Calculated properties

PBE+D3(BJ) run on CdZnSe2 [P-4m2] finished: volume of the conventional unit cell = 103.0 Å³, number of atoms in the cell = 4, volume per atom = 25.76 Å³
PBE run on Mo [#225] finished: volume of the unit cell (4 atoms) = 64.33 Å³
r²SCAN run on Sc7GaN7 (scandium gallium nitride) [#129] finished: cell volume = 365.7 Å³, number of formula units Z = 2, volume per atom = 12.19 Å³
r²SCAN run on Li3ZnScS4 (lithium zinc scandium sulfide) [#6] finished: conventional cell volume (Z = 2) = 325.6 Å³, volume per atom = 18.09 Å³
PBE run on NdFeCo4Si3 (neodymium iron cobalt silicide) [#63] finished: cell volume V = 504.7 Å³, number of atoms in the cell = 36, volume per atom = 14.02 Å³
HSE06 run on CeNi [Pm-3m] finished: unit cell volume = 38.44 Å³, number of formula units Z = 1
PET-OMATPES (a learned potential that was trained on r2SCAN), at its own relaxed structure and not DFT's run on Zr5Pb3 [P63/mcm] finished: volume of the conventional unit cell = 378.7 Å³, number of formula units Z = 2, volume per atom = 23.67 Å³
HSE06 run on Nb2Zn [P4/nmm] finished: conventional cell volume (Z = 2) = 102.5 Å³, volume per atom = 17.08 Å³